DFT results

We ran r²SCAN+rVV10 on K4NaAs2 (R-3m) and found that its calculated electronic band gap is 0.00 eV.

We ran LDA on Zn2SeTe (P-4m2) (at 4 GPa) and found that its calculated smallest direct gap is 1.056 eV. As measured, ZnSe0.5Te0.5 (alloy, F-43m) at ambient pressure has a band gap of 2.12 eV.

We ran r2SCAN on Sr2FeN2 (C2/m) and found that its calculated lowest direct bandgap is 0.81 eV.

When a (101) slab of ordered Sr0.5Ba0.5H2 (P4/mmm) (14.1 Å thick film) is calculated with PBE, the γ_surf is 0.25 J/m².

We ran WC on marcasite-type FeSe2 (Pnnm) (+1.2% biaxial strain in the (100) plane) and found that its elastic strain energy is 3.964 meV/atom and its direction-averaged in-plane stress σ_ip (positive for tension) is 3.335 GPa.

When LiYSF2 (Cmcm) is calculated with r2SCAN, the density is 4.17 g/cm³ and the atomization energy per atom is 5.34 eV atom⁻¹.

We ran r²SCAN+rVV10 on La4SnSe3 (Pm-3m) and found that its density is 6.29 g/cm³, its atomization energy per atom is 5.51 eV atom⁻¹ and its total DOS at the Fermi energy is 0.474 per eV per atom.

When CuZnAl (P-62m) is calculated with PBE, the ΔH_f is -0.07 eV atom⁻¹.